Calculated properties

r2SCAN+rVV10 predicts that CoCuAl2 (P4/mmm) has a volume of the unit cell (Z = 1) of 47.92 Å³.
DFT-PBE gives CdCoO2 (R3m) (remark: not the ground state) a unit-cell volume (hexagonal axes) of 170.9 Å³ and a number of formula units Z of 3.
DFT-PBEsol predicts that Pb2HfSnO6 (R3) has a cell volume V (hexagonal axes) of 497.4 Å³, a number of formula units Z of 3 and a volume per atom of 16.58 Å³.
HSE06+D3(BJ) gives C20H14N2O8 (P-1) a cell volume V (Z = 1) of 430.3 Å³ and a volume per atom of 9.780 Å³.
DFT-PBEsol gives TaNbW2C3 (R3m) a unit-cell volume (hexagonal axes, Z = 3) of 244.0 Å³.
hybrid DFT (HSE06) gives Cd2Zn2SeTe3 (P-4m2) a unit-cell volume of 243.1 Å³, a number of formula units Z of 1 and a volume per atom of 30.39 Å³.
OFR2 predicts that TiNbPtAl3 (Amm2) has a cell volume V (12 atoms) of 184.9 Å³.
hybrid DFT (HSE06) predicts that Ag4TeS5 (I4/m) has a unit cell volume of 392.4 Å³ and a number of formula units Z of 2.
PBE+D3(BJ) gives MgSn2Zn3S3Se3 (P31m) a unit-cell volume (12 atoms) of 300.0 Å³.
MACE-MPA-0 (machine-learned potential) gives HgMg2S3 (P63mc) a unit cell volume (12 atoms) of 294.5 Å³.
DFT-PBE predicts that Cd2Hg2SSe3 (Pm) has a unit cell volume of 234.0 Å³ and a number of formula units Z of 1.
PBE+U gives GdRhZn (Pnma) a volume of the unit cell of 234.7 Å³ and a number of formula units Z of 4.